Simulation summary

| Formula | Space group | Method | Volume [Å³ per atom] |
|---|---|---|---|
| CsTiMoO4(AsO4) | P-1, triclinic | r2SCAN | 18 |
| KMnTe2 | I-4m2, tetragonal | r2SCAN | 34 |
| VHP2O7 | P21, monoclinic | r2SCAN+U | 12 |
| Sc3GeS2 | Immm, orthorhombic | r2SCAN | 19 |